DFT results

Sr3Bi2Te2S4 (R-3m)
functional: r2SCAN shifted to the HSE06 gap + SOC
theoretical E_onset − Eg: 0.04 eV
energy at which direct absorption first reaches 10 per micrometre: 1.63 eV
linear absorption coefficient (direct transitions, 589 nm): 17 per μm
ideal PCE at 0.5 μm absorber thickness (direct transitions only): 20.5 %